Task: estimate the DFT-r2SCAN result for TiPdSi (P4/nmm).
Answer: crystal density 6.710 g/cm³, mean NN distance 2.499 Å, length of lattice vector a 3.684 Å, unit cell dimension c 6.650 Å and mean bond length between the Ti site and its 8 nearest neighbours 2.638 Å